## TlHBr (space group Immm)
r²SCAN results
wavenumber of the lowest-lying optical phonon at the Brillouin zone centre (negative if imaginary): -151.1 cm^-1
one-third of the trace of the high-frequency dielectric tensor: 3.401
zero-frequency electronic refractive index (directional average): 1.844

## α-GaGeTe (0001) on a cubic strontium oxide (100) substrate
r2SCAN+rVV10 with HSE06 band edges results
valence band offset E_v(GaGeTe) − E_v(SrO): 0.462 eV
conduction band offset E_c(GaGeTe) − E_c(SrO): -3.51 eV

## C14H8N2Se (space group P21)
r2SCAN+D4 results
volume: 10.7 Å³/atom

## W2Ta3Ni (space group P4/mmm), +4.5% shear strain between [001] and [100]
LDA results
N(E) within ~0.2 eV of E_F: 0.919 states/eV per atom
energy difference ΔE with respect to the unstrained lattice: 7.758 meV/atom
σ_shear: 3.596 GPa

## C24H20N4 (space group I-42m)
r2SCAN+rVV10 results
C 2p orbital occupancy per atom: 2.8
occupied C 2p band centre relative to the VBM: -5.34 eV
H 1s orbital occupancy per atom: 0.7
occupied H 1s band centre relative to the VBM: -6.01 eV
N 2p orbital occupancy per atom: 3.4
occupied N 2p band centre relative to the VBM: -4.07 eV

## Ag2HgGeS2Se2 (space group Fmm2)
r²SCAN results
remark: without LO-TO splitting
highest phonon wavenumber at q = 0 (without LO–TO splitting): 348 cm^-1

## Sr2InAlO5 (space group Cmc21), at 300 K
r²SCAN results
frequency at 50% cumulative lattice thermal conductivity for 100 nm grains: 91 cm^-1
frequency at 90% cumulative lattice thermal conductivity for 100 nm grains: 287 cm^-1

## LiTl2CeBr6 (space group P21/c)
r2SCAN+U results
volume magnetization μ_0M: 0.035 T

## SrMg2Hf2O7 (space group I4/mmm)
MACE-MPA-0 (machine-learned potential) results
volume: 12.8 Å³/atom

## FePt2In (space group P4/mmm)
HISS results
remark: not the ground state
magnetic moment per atom: 0.92 μB/atom

## SrLaMnFeO6 (space group Pmma)
r2SCAN+U results
average Bader volume per Sr atom: 15.1 Å^3
average Bader volume per La atom: 17.2 Å^3
average Bader volume per Mn atom: 6.7 Å^3
average Bader volume per Fe atom: 7.0 Å^3
average Bader volume per O atom: 11.7 Å^3

## TaNb5Mo6 (space group Immm)
r²SCAN results
elastic tensor component C44: 57.1 GPa
elastic tensor component C55: 124 GPa
elastic tensor component C66: 57.0 GPa